Computed values

| formula | space group | functional | result |
|---|---|---|---|
| Y2Pd4CuP3 | #115 | r2SCAN meta-GGA | energy above the hull (EAH) 107 meV atom⁻¹; cohesive energy 4.78 eV atom⁻¹; electronic DOS g(E_F) 0.37 per eV per atom; band value of the electronic specific heat coefficient 8.6 mJ/(mol K²); calculated density 7.54 g cm⁻³ |
| Ag3SbBr8 | #166 | r²SCAN+rVV10 | energy above the hull (EAH) 33 meV atom⁻¹; cohesive energy 2.44 eV atom⁻¹; electronic DOS g(E_F) 0.84 per eV per atom; band value of the electronic specific heat coefficient 23.8 mJ/(mol K²); calculated density 5.36 g cm⁻³; spin-orbit-corrected formation energy per atom -0.421 eV atom⁻¹ |
| K6RuF12 | #148 | r2SCAN meta-GGA | energy above the hull (EAH) 68 meV atom⁻¹; cohesive energy 3.65 eV atom⁻¹; electronic DOS g(E_F) 0.65 per eV per atom; band value of the electronic specific heat coefficient 28.9 mJ/(mol K²); calculated density 2.39 g cm⁻³ |
| Ti5AuSb3 | #193 | r2SCAN meta-GGA | energy above the hull (EAH) 0.0 meV atom⁻¹; cohesive energy 4.40 eV atom⁻¹; electronic DOS g(E_F) 0.43 per eV per atom; band value of the electronic specific heat coefficient 9.18 mJ/(mol K²); calculated density 8.07 g cm⁻³; spin-orbit-corrected formation energy per atom -0.572 eV atom⁻¹ |